| Formula | Symmetry | Functional | Energy above hull [meV/atom] | Cohesive energy [eV/atom] | States at Fermi level [per eV per atom] | Unenhanced Sommerfeld coefficient [mJ/(mol K²)] | Density [g/cm³] | Formation energy with spin-orbit coupling [eV/atom] |
|---|---|---|---|---|---|---|---|---|
| ScRuSn4 | I4/mcm | r2SCAN | 33 | 4.19 | 0.47 | 6.66 | 7.74 | -0.293 |